DFT results

Crystal & Symmetry & System & Method & Remark & Result \\
\hline
caesium diuranate (Cs$_{2}$U$_{2}$O$_{7}$) & C2/m & for T = 300 K & DFT (r2SCAN) & - & phonon thermal conductivity 1.4 W m-1 K-1; monoisotopic lattice thermal conductivity 1.4 W m-1 K-1; lattice contribution to the thermal conductivity with 100 nm grains 1.3 W m-1 K-1; lattice thermal diffusivity 0.82 mm²/s; volumetric heat capacity at constant volume 1.74 MJ/(m³ K); anharmonic linewidth/frequency (heat-capacity-weighted, %) 4.4 \\
stannite-type CZGS & - & for T = 600 K & DFT (r2SCAN) & - & phonon thermal conductivity 4.0 W m-1 K-1; monoisotopic lattice thermal conductivity 4.0 W m-1 K-1; lattice contribution to the thermal conductivity with 100 nm grains 2.3 W m-1 K-1; lattice thermal diffusivity 1.8 mm²/s; volumetric heat capacity at constant volume 2.18 MJ/(m³ K); anharmonic linewidth/frequency (heat-capacity-weighted, %) 5.5 \\
RbSmP4O12 & C2/c & at 300 K & DFT (r2SCAN) & - & phonon thermal conductivity along the a axis 1.5 W m-1 K-1; κ$_{L}$,b 1.4 W m-1 K-1; c-axis lattice thermal conductivity 1.2 W m-1 K-1 \\
FeAl$_{3}$Si$_{2}$ & Pbcn & for T = 600 K & DFT (r2SCAN) & metallic, and in good metals electrons carry most of the heat; by r2SCAN, their part is 9.9 W/(m K) at 300 K; the lattice part leaves out scattering by electrons, so may be too high & phonon thermal conductivity 3.1 W m-1 K-1; monoisotopic lattice thermal conductivity 3.1 W m-1 K-1; lattice contribution to the thermal conductivity with 100 nm grains 2.6 W m-1 K-1; lattice thermal diffusivity 1.1 mm²/s; volumetric heat capacity at constant volume 2.80 MJ/(m³ K); anharmonic linewidth/frequency (heat-capacity-weighted, %) 3.5 \\